DFT results

ScAgSnS4 (Imma)
functional: DFT-PBEsol
volume of the unit cell: 605.7 Å³
number of atoms in the cell: 28

RbLiZnSe2 (I-4m2)
functional: r2SCAN+D3(BJ)
volume of the unit cell (Z = 2): 236.6 Å³

CaGeTe2 (P4/mmm)
functional: DFT-PBEsol
volume of the unit cell (Z = 1): 114.6 Å³

CdGe2O5 (P-1)
functional: DFT-r2SCAN
volume of the unit cell (16 atoms): 179.8 Å³

MgZnSeTe (Pmm2)
functional: DFT-PBEsol
volume of the unit cell: 108.8 Å³
number of formula units Z: 1

AlRuNi2C (P4/mmm)
functional: PET-OMat-S (machine-learned potential)
volume of the unit cell: 57.12 Å³
number of atoms in the cell: 5

2H-AlP
functional: DFT (LDA)
volume of the unit cell (Z = 2): 80.99 Å³

LaRu2Si2 (I4/mmm)
functional: DFT-PBEsol
volume of the unit cell: 173.5 Å³
number of atoms in the cell: 10
volume per atom: 17.35 Å³

ThCdGe (I4/mmm)
functional: DFT-r2SCAN
volume of the unit cell (12 atoms): 293.5 Å³
volume per atom: 24.46 Å³

Tc3N2 (R-3m)
functional: DFT-r2SCAN
volume of the unit cell (hexagonal axes, 15 atoms): 157.5 Å³

MoRu2Al (Fm-3m)
functional: DFT-PBEsol
volume of the unit cell: 222.0 Å³
number of atoms in the cell: 16

ThNi3B (Imma)
functional: r2SCAN+rVV10
volume of the unit cell (20 atoms): 276.0 Å³
volume per atom: 13.80 Å³

NbVMo2 (Fm-3m)
functional: OFR2
volume of the unit cell: 244.9 Å³
number of atoms in the cell: 16

Y2Ag7 (Cmcm)
functional: DFT-r2SCAN
volume of the unit cell: 719.3 Å³
number of atoms in the cell: 36

Na5Fe3Sb2O10 (P1)
functional: r2SCAN+U
volume of the unit cell: 470.8 Å³
number of formula units Z: 2
volume per atom: 11.77 Å³

Zr5Ni3 (P-4m2)
functional: EAM (force field)
volume of the unit cell (Z = 1): 145.4 Å³